Simulation summary

r²SCAN run on Sc6In2ON [Fm-3m] finished: interband ε2 (0.5 eV) = 3.7, interband ε2 (0.75 eV) = 3.5, interband ε2 (1 eV) = 11, interband ε2 (1.25 eV) = 12, interband ε2 (1.5 eV) = 17, interband ε2 (2 eV) = 15
r²SCAN run on KAg5F6 [C2/m] finished: energy above hull = 32 meV/atom, cohesive energy = 3.14 eV/atom, density = 6.29 g/cm³
r²SCAN run on SrCuIn4 [Cmcm], spin polarization neglected finished: volume = 24 Å³ per atom
r²SCAN run on Ba2SrO3 [Immm], temperature: 300 K finished: median free path (heat carriers) = 17 nm, median speed (heat carriers) = 2.5 km/s, median lifetime (heat carriers) = 6.3 ps
r²SCAN run on LaPtIn5 [P4/mmm] finished: states at the Fermi level per eV per atom of its element (La 5d) = 0.47, states at the Fermi level per eV per atom of its element (La 4f) = 0.19, states at the Fermi level per eV per atom of its element (Pt 5d) = 0.21, states at the Fermi level per eV per atom of its element (In 5s) = 0.077, states at the Fermi level per eV per atom of its element (In 5p) = 0.29
HSE06+SOC run on YF3 [P-3c1], conduction electrons (remark: The electrons are so heavy that they may hop rather than move in bands, which the calculation assumes) finished: Seebeck coefficient at 900 K (doping 1e+18 per cm³) = -853 μV/K, Seebeck coefficient at 900 K (doping 1e+19 per cm³) = -655 μV/K, Seebeck coefficient at 900 K (doping 1e+20 per cm³) = -456 μV/K, Seebeck coefficient at 900 K (doping 1e+21 per cm³) = -256 μV/K
r2SCAN+U and HSE06 run on SrCa3V4O12 [Pm] finished: elastic constant (C44) = 93.3 GPa, elastic constant (C55) = 117 GPa, elastic constant (C66) = 110 GPa, elastic constant (C15) = 0.4 GPa, elastic constant (C25) = 0.6 GPa, elastic constant (C35) = 1.2 GPa
r²SCAN run on WMo5 [Cmmm] finished: reflectance (450 nm) = 60 %, reflectance (550 nm) = 58 %, reflectance (633 nm) = 58 %, reflectance (650 nm) = 58 %
r²SCAN run on Sc3Ru4Al [Pmmm] finished: formation energy = -0.6 eV per atom
r2SCAN+rVV10 run on InAl4As5 [I-4], temperature: 300 finished: lattice thermal conductivity along c at 300 K by the Boltzmann equation in r2SCAN = 25.07 W/(m K)
r2SCAN+rVV10 run on K3Nd3US8 [R-3m] finished: net moment without 4f moments = 0.00 μB per formula unit
r²SCAN run on CaV2Ir2 [I4/mmm] (remark: The state that began with all its spins parallel has lost its moments, and lies 22 meV per spin above this order in r2SCAN, which is far less than parallel spins do in the model. So its spins don't follow the model, and none of these values can be relied on) finished: mean field temperature = 711 K, magnon bandwidth = 556 meV
r²SCAN run on Sr3Ag2Sn2 [Pbcm] finished: states at the Fermi level per eV per atom of its element (Sr 4d) = 0.049, states at the Fermi level per eV per atom of its element (Ag 4d) = 0.006, states at the Fermi level per eV per atom of its element (Sn 5s) = 0.002, states at the Fermi level per eV per atom of its element (Sn 5p) = 0.047
r²SCAN run on Ti2GeSi3 [Pmmn] finished: resistivity at 300 K = 19 μΩ cm
PET-OMat-S (machine-learned potential) run on ZnSn4(1 1 0) surface [Ccce], t_film = 11.3 Å finished: surface energy = 0.3 J/m²
r²SCAN run on Mg5Rh4Zn [P4/mmm] finished: plasma frequency = 5.59 eV, rms Fermi velocity = 6.90 ×10⁵ m/s, resistivity times mean free path = 11.2 ×10⁻¹⁶ Ω m², lowest plasma frequency = 4.97 eV, highest plasma frequency = 5.87 eV, resistivity times mean free path along best axis = 10.0 ×10⁻¹⁶ Ω m²
HSE run on RbScTe2 [R-3m] finished: theoretical least direct gap = 2.28 eV, theoretical band gap with spin-orbit coupling = 1.32 eV, density = 4.68 g/cm³, energy above competing phases = -40 meV/atom
GGA-PBEsol run on KSi2P3 [C2/c] finished: formation energy = -0.4 eV per atom
r²SCAN run on HfNi2Si2 [I4/mmm] finished: mean linear thermal expansion at 300 K = 9.0 ppm/K, mean linear thermal expansion from 300 to 1000 K = 9.8 ppm/K, fully quasi harmonic thermal expansion at 300 K = 9.5 ppm/K, mean Gruneisen parameter at 300 K = 1.84, thermal pressure at 300 K = 5.0 MPa/K, zero point swelling = 0.51 % of volume
r2SCAN+U run on FeTiNbO6 [P42nm] finished: theoretical band gap = 2.3 eV
r2SCANh run on Cs6MgTl6Sn6 [R-3] finished: formation energy = -0.3 eV per atom
HSE06+BSE run on antifluorite Li2O, under uniaxial strain of -1% in the [001] direction finished: binding energy of the lowest direct exciton = 0.971 eV, energy of the lowest bright exciton = 6.149 eV, refractive index at 589 nm with excitons = 1.827 [observed: unstrained Li2O (antifluorite (C1), Fm-3m): refractive index 1.644 (at 589 nm)]
r²SCAN run on Li6UO6 [R-3m], (10-11) surface, 5.2 Å film finished: surface ionization energy = 4.9 eV
r²SCAN run on CaNi3Si2 [P6/mmm] finished: formation energy = -0.6 eV per atom
r2SCAN+D3(BJ) run on AcOH [R-3m] finished: lowest optical phonon at the zone centre (negative if imaginary) = 76.89 cm⁻¹, mean electronic relative permittivity = 4.087, long-wavelength refractive index (mean over directions) = 2.022, birefringence (extraordinary less ordinary index) = -0.004
r2SCAN+rVV10+SOC run on Ca2La2Ir3RuSn4 [Fmm2] finished: theoretical band gap = 0.0 eV
r2SCAN+D3(BJ)-ATM run on Sc3Te4(0 0 1) surface [C2/m], t_film = 18.8 Å finished: work function = 4.6 eV
rSCAN run on Ti2N2O [I4/mmm] (remark: doubtful) finished: mean electron effective mass = 0.31 electron masses
r²SCAN run on Y3SbO3 [C2/m] finished: vibrational free energy (50 K) = 46 meV/atom, vibrational free energy (100 K) = 44 meV/atom, vibrational free energy (200 K) = 29 meV/atom, vibrational free energy (298 K) = 6 meV/atom, vibrational free energy (600 K) = -106 meV/atom, vibrational free energy (1000 K) = -312 meV/atom
r2SCAN+rVV10 run on In4Bi [Cmce] finished: unscreened plasma energy of free electrons = 6.22 eV, least unscreened plasma energy over polarisations = 5.79 eV, lowest plasmon = 11.31 eV, plasmonic quality −ε1/ε2 at 633 nm = 1.3, sunlight absorbed by an opaque piece = 20 %, daylight through a 10 nm film = 16 %
r²SCAN run on BaBr2·2H2O [C2/c] finished: rms displacement at 298 K (H, a) = 0.195 Å, rms displacement at 298 K (H, b) = 0.202 Å, rms displacement at 298 K (H, c) = 0.216 Å, rms displacement at 298 K (Br, a) = 0.135 Å, rms displacement at 298 K (Br, b) = 0.139 Å, rms displacement at 298 K (Br, c) = 0.162 Å
r²SCAN run on Sc3PtCu2 [P-3m1] finished: wavelength (dip in reflectance) = 450 nm, reflectance (dip in reflectance) = 25 %